At the MACE-MPA-0 (machine-learned potential) level, tetragonal V7Co in I4/mmm shows a unit cell volume (16 atoms) of 207.4 Å³ and a volume per atom of 12.96 Å³.
At the GGA-PBE level, ilmenite-type MnSnO3 in R-3 shows a volume of the unit cell (hexagonal axes, 30 atoms) of 371.9 Å³.
At the optPBE-vdW level, SrPbCu2O2S2 in P3m1 shows a conventional cell volume of 152.0 Å³ and a number of atoms in the cell of 8.
At the r²SCAN level, orthorhombic NiHg3 in Fmmm shows a unit cell volume of 1360 Å³ and a number of atoms in the cell of 64.
According to vdW-DF2, corundum-type V2O3 has a unit cell volume (hexagonal axes) of 315.3 Å³ and a number of formula units Z of 6.
At the r²SCAN+rVV10 level, tetragonal Bi2Nb5O4 in I4/mmm shows a volume of the unit cell of 389.6 Å³ and a number of formula units Z of 2.
At the r²SCAN+rVV10 level, triclinic P15S2 in P1 shows a conventional cell volume (Z = 2) of 702.8 Å³.
According to GFN1-xTB (tight binding), orthorhombic ordered Sn0.5Ge0.25Si0.25 in Pmm2 has a conventional cell volume (4 atoms) of 110.5 Å³ and a volume per atom of 27.63 Å³.
According to r²SCAN, MnFe4Co6Ge in Imm2 has a unit cell volume of 277.5 Å³ and a number of formula units Z of 2.
According to PET-MAD-S 1.6 (machine-learned potential), trigonal In4AlGaSb6 in P3m1 has a cell volume of 792.6 Å³ and a number of formula units Z of 2.
According to PET-OMat-S (machine-learned potential), wurtzite AlSb has a unit cell volume (4 atoms) of 120.9 Å³.
According to optB88-vdW, tetragonal Zn2TeSe in P4mm has a unit-cell volume of 104.4 Å³ and a number of formula units Z of 1.
At the r²SCAN level, hexagonal MgYAg in P-62m shows a cell volume V of 211.2 Å³ and a number of atoms in the cell of 9.
At the r²SCAN level, tetragonal TiPt7BeSi in I4mm shows a cell volume (Z = 2) of 294.8 Å³.
At the r²SCAN level, trigonal TaNb3W2C3 in P3m1 shows a volume of the conventional unit cell of 121.1 Å³ and a number of atoms in the cell of 9.
According to r²SCAN+rVV10, ReNbB2 in Amm2 has a cell volume (8 atoms) of 84.21 Å³.